{"compound": "HfSn2GeO8", "space_group": "Cmm2", "method": "r2SCAN", "lowest zone-center optical phonon frequency (negative if imaginary) [cm⁻¹]": 102.8, "αV/3 (300 K) [×10⁻⁶ K⁻¹]": 3.500, "heat-capacity-weighted average of the mode Grüneisen parameters at room temperature": 0.874, "constant-pressure heat capacity at room temperature [J/(mol K)]": 220.9, "standard entropy at 298.15 K [J/(mol K)]": 204.5}
{"compound": "Al2BAs3", "space_group": "I-4m2, #119", "method": "r2SCAN", "lowest zone-center optical phonon frequency (negative if imaginary) [cm⁻¹]": 94.45, "αV/3 (300 K) [×10⁻⁶ K⁻¹]": 5.045, "heat-capacity-weighted average of the mode Grüneisen parameters at room temperature": 0.756, "constant-pressure heat capacity at room temperature [J/(mol K)]": 126.42, "standard entropy at 298.15 K [J/(mol K)]": 142.14}
{"compound": "ZnCdMg2Se4", "space_group": "I-42m, #121", "method": "harmonic phonons in HSE06 (as a correction to r²SCAN's)", "S_vib (298 K, HSE06) [J/(mol K)]": 287.2, "heat capacity at 298 K in the harmonic approximation (HSE06) [J/(mol K)]": 187.2, "upper-to-lower edge frequency ratio of the lowest phonon band gap (HSE06, 1 if no gap)": 1.2, "HSE06 highest zone-center phonon frequency without the non-analytical correction [cm⁻¹]": 291, "HSE06 imaginary soft-mode frequency (most negative value, 0 if none) [cm⁻¹]": 0, "minimum Γ-point optical mode frequency with the HSE06 hybrid functional (imaginary modes negative) [cm⁻¹]": 65}
{"compound": "YSc2N3", "space_group": "P-3m1, #164", "method": "PET-OMAD-S (machine-learned potential)", "standard entropy at 298.15 K [J/(mol K)]": 102.42}
{"compound": "rutile SnO2", "space_group": "P42/mnm", "method": "r2SCAN", "standard entropy at 298.15 K [J/(mol K)]": 52.71, "measured": "standard entropy = 49 J/(mol K) (tetragonal, 298.15 K)"}
{"compound": "GaAlP2", "space_group": "P21/m", "method": "PET-OMAD-S (machine-learned potential)", "lowest zone-center optical phonon frequency (negative if imaginary) [cm⁻¹]": 59.21, "αV/3 (300 K) [×10⁻⁶ K⁻¹]": 4.626, "heat-capacity-weighted average of the mode Grüneisen parameters at room temperature": 0.592, "constant-pressure heat capacity at room temperature [J/(mol K)]": 85.88, "standard entropy at 298.15 K [J/(mol K)]": 99.16}
{"compound": "In2Y6O", "space_group": "Fm-3m, #225", "method": "PET-OMAD-S (machine-learned potential)", "lowest zone-center optical phonon frequency (negative if imaginary) [cm⁻¹]": 52.40, "αV/3 (300 K) [×10⁻⁶ K⁻¹]": 12.68, "heat-capacity-weighted average of the mode Grüneisen parameters at room temperature": 1.496, "constant-pressure heat capacity at room temperature [J/(mol K)]": 217.62, "standard entropy at 298.15 K [J/(mol K)]": 341.64}
{"compound": "PdTi3C2", "space_group": "P63/mmc, #194", "system": "element: Pd, at: M", "method": "r²SCAN, harmonic", "r2SCAN ratio of the top to the bottom of the first phonon gap (1 if gapless)": 1.3, "zero-point vibrational energy (ZPVE) from the r2SCAN meta-GGA [meV/atom]": 66.1, "vib. entropy (298 K, r2SCAN) [J/(mol K)]": 118.2, "softest M-point phonon frequency from the r2SCAN meta-GGA (imaginary given as negative) [cm⁻¹]": 87, "Pd phonon band center from r2SCAN [cm⁻¹]": 104, "⟨F⟩_Pd (r²SCAN) [N/m]": 74}
{"compound": "Cu-doped PdSn (Cu on 2/12 Pd sites)", "method": "r2SCAN", "(V_compound − V_elements)/V_elements [%]": -4.97, "ΔfH [eV/atom]": -0.468, "formation energy relative to competing phases [eV/atom]": 0.020}
{"compound": "Sc4GaPSe2", "space_group": "P2/m", "method": "r2SCAN", "energy above the convex hull [meV/atom]": 71, "cohesive energy [eV per atom]": 4.93, "N(EF) [per eV per atom]": 0.24, "bare electronic specific heat coefficient γ [mJ/(mol K²)]": 4.48, "mass density [g/cm^3]": 4.50}
{"compound": "CoFeSrP2", "space_group": "I-4m2, #119", "method": "r2SCAN", "energy above the convex hull [meV/atom]": 15, "cohesive energy [eV per atom]": 4.39, "N(EF) [per eV per atom]": 0.36, "bare electronic specific heat coefficient γ [mJ/(mol K²)]": 4.25, "mass density [g/cm^3]": 5.38}
{"compound": "lithiotantite (Ta3LiO8)", "method": "r²SCAN, quasi-harmonic to first order, at constant pressure, with the electrons' part, if any", "Cp(300 K) from r2SCAN [J/(mol K)]": 227}